{"formula": "Y2Ni3Al", "sg": "P63/mmc", "xc": "r2SCAN", "states at the Fermi level per eV per atom of its element (Y 4d)": 0.64, "states at the Fermi level per eV per atom of its element (Ni 3d)": 0.54, "states at the Fermi level per eV per atom of its element (Al 3p)": 0.87}
{"formula": "MnZnS₂", "sg": "P3m1", "xc": "r2SCAN", "vibrational free energy (50 K) [meV/atom]": 38, "vibrational free energy (100 K) [meV/atom]": 35, "vibrational free energy (200 K) [meV/atom]": 18, "vibrational free energy (600 K) [meV/atom]": -132, "vibrational free energy (1000 K) [meV/atom]": -354}
{"formula": "NiCuW₂", "sg": "P4/mmm", "xc": "PET-OMat-S (machine-learned potential)", "lowest optical phonon at the zone centre (negative if imaginary) [cm⁻¹]": 97.46}
{"formula": "Hg₃CdSeTe₃", "sg": "Amm2", "xc": "HSE06", "theoretical band gap [eV]": 0.19}
{"formula": "Zn₂PbHgS₃Se", "sg": "Cm", "xc": "PBEsol", "hole mass (harmonic mean over directions) [m_e]": 0.454}
{"formula": "D019 Co₃W", "sg": "P6₃/mmc", "case": "(101̄1) slab, terminated by 2 Co, with WCo beneath", "xc": "r2SCAN", "work function [eV]": 4.67}
{"formula": "La2CuAu", "sg": "Amm2", "xc": "r2SCAN", "states at the Fermi level per eV per atom of its element (La 5d)": 0.87, "states at the Fermi level per eV per atom of its element (La 4f)": 0.092, "states at the Fermi level per eV per atom of its element (Cu 3d)": 0.060, "states at the Fermi level per eV per atom of its element (Au 5d)": 0.045}
{"formula": "Mg4SSe2Te", "sg": "Pmm2", "xc": "r2SCAN", "remark": "without LO-TO splitting", "top optical phonon [cm-1]": 347}
{"formula": "Pd₂W", "sg": "Immm", "case": "under biaxial strain of +3% in the (001) plane", "xc": "PBEsol", "density of states within about 0.2 eV of the Fermi level [states/eV per atom]": 0.591, "mean Fermi velocity [10⁵ m/s]": 5.042, "energy relative to the unstrained cell [meV/atom]": 40.35, "mean in-plane stress, positive in tension [GPa]": 13.98}
{"formula": "VSr₂N₃", "sg": "C2/c", "case": "substitutional silicon on the vanadium site", "xc": "r²SCAN with HSE06 band edges", "remark": "further charges may be stable", "unpaired electrons (charge 0)": 1, "unpaired electrons (charge -1)": 0.00}
{"formula": "Y2AtCl2", "sg": "C2/m", "xc": "r²SCAN+rVV10", "field gradient Vzz (At) [×10²¹ V/m²]": 25.9, "field gradient's asymmetry (At)": 0.04}
{"formula": "HoHg", "sg": "Pm-3m", "xc": "r2SCAN", "wavelength (dip in reflectance) [nm]": 620, "reflectance (dip in reflectance) [%]": 48}
{"formula": "Ru₆Ca₄O₁₉", "sg": "I23", "case": "neutral oxygen monovacancy, lattice site 2a (0 0 0), μ_O at the O-rich limit", "xc": "r2SCAN", "unrelaxed formation energy [eV]": 5.44}
{"formula": "Zn₂HgMgSe₄", "sg": "P4̄m2", "xc": "PBEsol", "hole mass (harmonic mean over directions) [m_e]": 0.204, "shear modulus (Hill average) [GPa]": 20.02, "Young's modulus (Hill average) [GPa]": 53.73, "elastic constant C11 [GPa]": 89.35, "elastic constant C12 [GPa]": 30.77}
{"formula": "ordered Hf₀.₅Ti₀.₅O₂", "sg": "P1̄", "case": "substitutional niobium on the hafnium site", "xc": "HSE06", "zero phonon line (hole capture at charge 0) [eV]": 3.74, "relaxation energy (hole capture at charge 0) [eV]": 0.90, "mean phonon energy (hole capture at charge 0) [meV]": 81, "lower bound on the Huang Rhys factor (hole capture at charge 0)": 11.1, "classical barrier to nonradiative capture (hole capture at charge 0) [eV]": 2.23, "emission peak if radiative (hole capture at charge 0) [eV]": 2.83}
{"formula": "Ag2MnSiSe4", "sg": "I-4", "case": "on the lattice of Na2MnSiSe4", "xc": "HSE06", "net moment [μB/atom]": 0.00}
{"formula": "amorphous zirconium titanium aluminum lutetium oxide (Ti/(Zr+Ti+Al+Lu) = 0.28, Al/(Zr+Ti+Al+Lu) = 0.23, Lu/(Zr+Ti+Al+Lu) = 0.18)", "xc": "r2SCAN", "remark": "a learned potential made the glass", "static dielectric constant": 19.107}
{"formula": "YbBeF4", "sg": "Pnna", "xc": "HSE06", "theoretical least direct gap [eV]": 3.11, "density [g/cm³]": 5.79, "energy above competing phases [meV/atom]": 13}
{"formula": "AlZnSr", "sg": "C2/m", "xc": "r2SCAN", "plasma frequency [eV]": 3.89, "rms Fermi velocity [×10⁵ m/s]": 5.08, "resistivity times mean free path [×10⁻¹⁶ Ω m²]": 18.3, "lowest plasma frequency [eV]": 3.08, "highest plasma frequency [eV]": 4.35, "resistivity times mean free path along best axis [×10⁻¹⁶ Ω m²]": 15.2}
{"formula": "GaB₂NAs₂", "sg": "P3m1", "case": "at 3 GPa", "xc": "HSE06", "theoretical smallest direct gap [eV]": 0.947}
{"formula": "Pb₂AgLiCl₆", "sg": "R3", "case": "neutral oxygen interstitial defect, 40-atom supercell", "xc": "r2SCAN", "largest shift of a host atom [Å]": 1.110}
{"formula": "AuSnSb", "sg": "P3m1", "case": "at 3 GPa", "xc": "MS-PBEl", "volume [Å³/atom]": 23.6}
{"formula": "Mg₂Ba₃As₄", "sg": "C2/m", "xc": "PET-OMat-S (machine-learned potential)", "volume [Å³/atom]": 30.4}
{"formula": "CaEuRh2Sn4", "sg": "Amm2", "xc": "r2SCAN", "states at the Fermi level [per eV per atom]": 0.47}